Within r²SCAN, ordered Mg7Ga0.5Al0.5 [Amm2, orthorhombic] is found to have a R at λ = 450 nm of 90 %, a R at λ = 550 nm of 89 %, a R at λ = 633 nm of 89 % and a R at λ = 650 nm of 89 %.
Within r²SCAN, BiNiTi3 [P21/m, monoclinic] is found to have a compression modulus of 104 GPa.
TiPO4F [C2/c, monoclinic] was studied in r²SCAN, where its phonon free energy at 50 K equals 88 meV atom⁻¹, its phonon free energy at 100 K equals 87 meV atom⁻¹, its phonon free energy at 200 K equals 80 meV atom⁻¹, its phonon free energy at 298 K equals 67 meV atom⁻¹, its phonon free energy at 600 K equals -5 meV atom⁻¹ and its phonon free energy at 1000 K equals -153 meV atom⁻¹.
Within r²SCAN, Cu4BaSi2 [I4/mcm, tetragonal] is found to have an unscreened Drude plasma energy of 4.74 eV, a smallest principal Drude plasma energy ħω_p of 4.45 eV, a lowest plasmon excitation energy of 1.53 eV, a width Δ(ħω) of the transparency band above the plasmon of 0.00 eV, a solar absorptance of an opaque sample of 47 % and a visible light transmission (VLT) through a 10 nm film of 37 %.
V_Sr⁰ in Pd4Sr2Ge3Si [P-4m2, tetragonal] (30-atom simulation cell, with respect to the elemental phases) was studied in r²SCAN, where its formation energy E_f equals 3.79 eV.
Within r²SCAN, Hg4AgSe5 [R3m, rhombohedral] is found to have a modulus of rigidity of 11 GPa and a modulus of elasticity in tension of 31 GPa.
melt-quenched amorphous Zn0.49Sn0.29Al0.12Ga0.1O1.4 was studied in r2SCAN+rVV10 (remark: a learned potential made the glass), where its ρ equals 5.66 g/cm³.
Holes in Al2GeSe [I-42d] was studied in r2SCAN with spin–orbit coupling, where its thermopower at 600 K for a doping level of 1e+18 cm⁻³ equals 715 μV K⁻¹, its thermopower at 600 K for a doping level of 1e+19 cm⁻³ equals 517 μV K⁻¹, its thermopower at 600 K for a doping level of 1e+20 cm⁻³ equals 321 μV K⁻¹ and its thermopower at 600 K for a doping level of 1e+21 cm⁻³ equals 139 μV K⁻¹.
HgSrBaSb2 [Cmc21, orthorhombic] was studied in r2SCAN+rVV10, where its E_hull equals 0.0 meV atom⁻¹, its cohesive energy of the solid equals 3.12 eV/atom, its mass density equals 6.40 g/cm³ and its formation energy per atom including spin-orbit coupling equals -1.033 eV/atom.
BaCaCuO3 [C2/m] was studied in r²SCAN, where its electron effective mass mn* (density of states) equals 6.2 m_0, its CB effective density of states at 300 K equals 3.9e+20 per cm³, its spacing of the two lowest conduction bands in the spin channel of the CBM equals 0.00 eV, its mh* equals 0.79 m_0, its hole density-of-states effective mass equals 3.5 m_0 and its effective DOS Nv (T = 300 K) equals 1.6e+20 per cm³.
Within r2SCAN with spin–orbit coupling, holes in Na(CH4ON2)Cl·H2O [C2, monoclinic] (remark: The holes are so heavy that they may hop rather than move in bands, which the calculation assumes) is found to have a maximum PF/τ at 300 K of 12 ×10¹⁰ W/(m K² s), a maximum PF/τ at 600 K of 18 ×10¹⁰ W/(m K² s) and a maximum PF/τ at 900 K of 17 ×10¹⁰ W/(m K² s).
Within r2SCAN with spin–orbit coupling, electrons in HoH3 [P-3c1] (remark: The undoped crystal's own electrons and holes change the coefficient by 10 μV/K or more up to 10¹⁹ per cm³ at 300 K, up to 10²⁰ at 600 K and up to 10²⁰ at 900 K, and the second set's often at heavier doping and lower temperature too. Those values, of which some even have their sign reversed, hang on the gap, and on giving electrons and holes the same relaxation time. r2SCAN usually makes a gap too narrow. In the DFT code and without spin-orbit coupling, HSE06 gives these bands a gap of 0.18 eV) is found to have a maximum PF/τ at 300 K of 2.4 ×10¹⁰ W/(m K² s), a maximum PF/τ at 600 K of 6.6 ×10¹⁰ W/(m K² s) and a maximum PF/τ at 900 K of 12 ×10¹⁰ W/(m K² s).